Within r2SCAN with HSE06 band edges, Sr vacancy in SrSiO3 (space group Pm-3m) is found to have a trap level Et − Ev (-1/-2) of 0.83 eV and a trap depth Ec − Et (-1/-2) of 3.89 eV.